Simulation summary

According to MACE-MPA-0 (machine-learned potential), Cr1 F6 Zn1 (R-3, No. 148) (uniaxial strain ε = +2.4% along [0001]) has a lowest zone-centre optic mode frequency (negative when imaginary) of 99.18 cm⁻¹.
According to r²SCAN+D3(BJ)-ATM, monoclinic CaGe₂O₅ has a lowest zone-centre optic mode frequency (negative when imaginary) of 81.07 cm⁻¹, an orientationally averaged electronic relative permittivity ε_r,∞ of 3.534 and a zero-frequency electronic refractive index (directional average) of 1.880.
At the PBEsol level, Al1 Ga1 N1 P1 (Pmm2, No. 25) shows a lowest zone-centre optic mode frequency (negative when imaginary) of 150.8 cm⁻¹.
According to PBEsol, Cu4 Mg1 P2 (P4₂/mnm, No. 136) has a lowest zone-centre optic mode frequency (negative when imaginary) of 80.90 cm⁻¹.
According to r²SCAN, Co5Al4Ge (P4/mmm) (+0.5% uniaxial strain along [001]) has a lowest zone-centre optic mode frequency (negative when imaginary) of 92.83 cm⁻¹.
According to PET-OMat-S (machine-learned potential), TiNb2PtCu6 (P4mm) has a lowest zone-centre optic mode frequency (negative when imaginary) of 50.29 cm⁻¹.
According to r²SCAN, As2 Ga4 In1 Sb3 (Imm2, No. 44) (+2% (001) biaxial strain, out-of-plane dimension fixed) has a lowest zone-centre optic mode frequency (negative when imaginary) of 46.36 cm⁻¹.
According to rVV10, Te4 Ti3 Zr3 (Amm2, No. 38) (uniaxial strain ε = +2% along [100]) has a lowest zone-centre optic mode frequency (negative when imaginary) of 57.24 cm⁻¹.